{"formula": "NaLi3TiTeSe3", "sg": "#62", "xc": "r2SCAN+rVV10", "volume of the conventional unit cell [Å³]": 895.0, "number of formula units Z": 4}
{"formula": "cubic perovskite BaZrO3", "xc": "DFT (PBE)", "volume of the conventional unit cell [Å³]": 76.70, "number of atoms in the cell": 5, "volume per atom [Å³]": 15.34}
{"formula": "Nb", "sg": "#66", "xc": "DFT (r2SCAN)", "volume of the conventional unit cell (12 atoms) [Å³]": 221.9, "volume per atom [Å³]": 18.49}
{"formula": "CrZn7", "sg": "#225", "xc": "DFT (r2SCAN)", "volume of the conventional unit cell [Å³]": 452.5, "number of atoms in the cell": 32}
{"formula": "Ag2CdSnSe2S2", "sg": "#6", "xc": "r2SCAN+rVV10", "volume of the conventional unit cell [Å³]": 183.0, "number of formula units Z": 1}
{"formula": "SrSiF6", "sg": "#166", "xc": "DFT (r2SCAN)", "volume of the conventional unit cell (hexagonal axes, 24 atoms) [Å³]": 279.1}
{"formula": "SrAg3GaSe4", "sg": "#29", "xc": "DFT (r2SCAN)", "volume of the conventional unit cell [Å³]": 1866, "number of formula units Z": 8}
{"formula": "tiemannite (HgSe)", "xc": "LAK", "volume of the conventional unit cell (8 atoms) [Å³]": 252.3}
{"formula": "Ba2IrO4", "sg": "#139", "xc": "r2SCAN+SOC", "volume of the conventional unit cell [Å³]": 215.8, "number of formula units Z": 2}
{"formula": "Sc3Ir2Ag", "sg": "#123", "xc": "DFT (r2SCAN)", "volume of the conventional unit cell (Z = 1) [Å³]": 106.2}
{"formula": "Sc4InAl", "sg": "#187", "xc": "BEEF-vdW", "volume of the conventional unit cell (6 atoms) [Å³]": 133.7}
{"formula": "Mg8NiPt2", "sg": "#71", "xc": "DFT (r2SCAN)", "volume of the conventional unit cell (22 atoms) [Å³]": 393.1, "volume per atom [Å³]": 17.87}
{"formula": "MgLa4Al", "sg": "#123", "xc": "DFT (PBEsol)", "volume of the conventional unit cell (6 atoms) [Å³]": 179.1}
{"formula": "scheelite-type KTcO4", "sg": "#88", "xc": "DFT (r2SCAN)", "volume of the conventional unit cell [Å³]": 403.9, "number of atoms in the cell": 24}
{"formula": "T2-phase NaNbO3", "xc": "CHGNet 0.3.0 (machine-learned potential)", "volume of the conventional unit cell [Å³]": 125.0, "number of atoms in the cell": 10}
{"formula": "V4AlN3", "sg": "#194", "xc": "DFT (PBEsol)", "volume of the conventional unit cell (16 atoms) [Å³]": 161.6}